Computed values

alpha-trisilicon tetranitride was studied in r2SCAN meta-GGA, where its conventional cell volume (28 atoms) equals 292.6 Å³. Within HSE06 hybrid DFT, Hg-1201 (No. 123) is found to have a unit cell volume (Z = 1) of 146.9 Å³. Within r2SCAN+rVV10, La₃Si₂I₂ (No. 71) is found to have a conventional cell volume (14 atoms) of 450.7 Å³. La₂SeS (No. 123) was studied in r2SCAN+D3(BJ)-ATM, where its volume of the conventional unit cell equals 106.8 Å³ and its number of atoms in the cell equals 4. Within r2SCAN+rVV10, BaCaSi (Pnma) is found to have a conventional cell volume of 391.1 Å³ and a number of formula units Z of 4. LiInI (No. 63) was studied in r2SCAN+rVV10, where its unit cell volume equals 685.7 Å³, its number of atoms in the cell equals 24 and its volume per atom equals 28.57 Å³. Within r2SCAN meta-GGA, BeAlGaO₄ (No. 11) is found to have a volume of the conventional unit cell of 150.6 Å³ and a number of atoms in the cell of 14. Within revPBE, CoIr₃Ga₁₂ (No. 38) is found to have a cell volume V (32 atoms) of 582.5 Å³. Within SevenNet-0 (machine-learned potential), YInPbCl₆ (No. 149) is found to have a unit-cell volume of 313.2 Å³, a number of atoms in the cell of 9 and a volume per atom of 34.80 Å³. NaCu₂S₂ (No. 164) was studied in r2SCAN meta-GGA, where its unit-cell volume (5 atoms) equals 85.30 Å³. Within DFT (PBE), RhIrAl₂ (No. 123) is found to have a unit-cell volume (4 atoms) of 54.44 Å³. ScMoO2 (C2/c) was studied in r2SCAN+U, where its volume of the unit cell equals 223.7 Å³ and its number of atoms in the cell equals 16.